{"formula": "IrZn", "sg": "C2/m", "xc": "r²SCAN", "C44 [GPa]": 92.0, "C55 [GPa]": 88.9, "C66 [GPa]": 61.4, "C15 [GPa]": 5.8, "C25 [GPa]": -20.2, "C35 [GPa]": -2.9}
{"formula": "ZnAl2Se2S2", "sg": "Pm", "xc": "r²SCAN", "C46 [GPa]": 0.3}
{"formula": "ScTa6C3S6", "sg": "C2/m", "xc": "r²SCAN", "C44 [GPa]": 69.7, "C55 [GPa]": 69.3, "C66 [GPa]": 101, "C15 [GPa]": 3.9, "C25 [GPa]": -0.3, "C35 [GPa]": 1.9}
{"formula": "V2CrSi6", "sg": "C222", "xc": "r²SCAN", "C44 [GPa]": 151, "C55 [GPa]": 152, "C66 [GPa]": 177}
{"formula": "Cs2Na2B10O17", "sg": "C2/c", "xc": "r²SCAN", "C46 [GPa]": -11.5}
{"formula": "La3Fe2", "sg": "C2/m", "xc": "r²SCAN", "C46 [GPa]": -2.5}
{"formula": "LiEuSb", "sg": "Pnma", "xc": "r2SCAN+rVV10", "C44 [GPa]": 40.3, "C55 [GPa]": 33.4, "C66 [GPa]": 38.9}
{"formula": "CaCuGe2O6", "sg": "P2_1/c", "xc": "r²SCAN", "C11 [GPa]": 206, "C12 [GPa]": 82.3, "C13 [GPa]": 65.7, "C22 [GPa]": 180, "C23 [GPa]": 79.4, "C33 [GPa]": 185}
{"formula": "Gd2Cu(SO4)2(TeO3)2", "sg": "P-1", "xc": "r²SCAN", "C24 [GPa]": -0.8, "C25 [GPa]": -6.0, "C26 [GPa]": -0.9, "C34 [GPa]": 0.4, "C35 [GPa]": -4.6, "C36 [GPa]": 12.6}
{"formula": "C18H12F4I2N2", "sg": "P-1", "xc": "r2SCAN+rVV10", "C11 [GPa]": 25.3, "C12 [GPa]": 23.4, "C13 [GPa]": 11.2, "C22 [GPa]": 26.7, "C23 [GPa]": 12.0, "C33 [GPa]": 19.4}
{"formula": "Sr2Pd3P3", "sg": "Immm", "xc": "r²SCAN", "C11 [GPa]": 168, "C12 [GPa]": 63.2, "C13 [GPa]": 81.0, "C22 [GPa]": 139, "C23 [GPa]": 63.2, "C33 [GPa]": 183}
{"formula": "Ba3PtSe2", "sg": "Immm", "xc": "r2SCAN+rVV10", "C44 [GPa]": 15.2, "C55 [GPa]": 39.5, "C66 [GPa]": 15.1}
{"formula": "CrZr2Se4", "sg": "C2/m", "xc": "r²SCAN", "C46 [GPa]": 3.0}
{"formula": "Zr4Mn2In5", "sg": "P2/m", "xc": "r²SCAN", "C46 [GPa]": 4.5}
{"formula": "ScPS4", "sg": "P-1", "xc": "r2SCAN+rVV10", "C44 [GPa]": 6.9, "C55 [GPa]": 10.3, "C66 [GPa]": 20.4, "C14 [GPa]": 1.6, "C15 [GPa]": -4.8, "C16 [GPa]": -19.7}
{"formula": "ScHfCuZn", "sg": "P4mm", "xc": "r²SCAN", "C11 [GPa]": 142, "C12 [GPa]": 76.0, "C13 [GPa]": 92.9, "C33 [GPa]": 139, "C44 [GPa]": 59.4, "C66 [GPa]": 69.5}
{"formula": "Ca3RhGa3Ge2", "sg": "P-62m", "xc": "r²SCAN", "C11 [GPa]": 105, "C12 [GPa]": 46.4, "C13 [GPa]": 48.7, "C33 [GPa]": 140, "C44 [GPa]": 58.6}
{"formula": "Zr3TiCu2", "sg": "P4mm", "xc": "r²SCAN", "C11 [GPa]": 186, "C12 [GPa]": 67.3, "C13 [GPa]": 96.9, "C33 [GPa]": 162, "C44 [GPa]": 63.5, "C66 [GPa]": 37.4}
{"formula": "C18H16O4S2", "sg": "P-1", "xc": "r2SCAN+rVV10", "C11 [GPa]": 23.6, "C12 [GPa]": 7.0, "C13 [GPa]": 16.8, "C22 [GPa]": 26.3, "C23 [GPa]": 8.5, "C33 [GPa]": 18.4}
{"formula": "PtAu2Ga6", "sg": "Immm", "xc": "r²SCAN", "C11 [GPa]": 122, "C12 [GPa]": 80.3, "C13 [GPa]": 69.2, "C22 [GPa]": 106, "C23 [GPa]": 82.9, "C33 [GPa]": 120}
{"formula": "RhPdInSn", "sg": "F-43m", "xc": "r²SCAN", "C11 [GPa]": 171, "C12 [GPa]": 133, "C44 [GPa]": 40.8}
{"formula": "Ir2ZnAl", "sg": "P4/mmm", "xc": "r²SCAN", "C11 [GPa]": 419, "C12 [GPa]": 137, "C13 [GPa]": 173, "C33 [GPa]": 386, "C44 [GPa]": 137, "C66 [GPa]": 101}
{"formula": "KMn(SeO4)2", "sg": "P-1", "xc": "r²SCAN", "C45 [GPa]": 0.3, "C46 [GPa]": 1.5, "C56 [GPa]": 1.7}
{"formula": "La2Fe2S5", "sg": "Cmc21", "xc": "r²SCAN", "C11 [GPa]": 144, "C12 [GPa]": 62.1, "C13 [GPa]": 54.0, "C22 [GPa]": 129, "C23 [GPa]": 45.9, "C33 [GPa]": 114}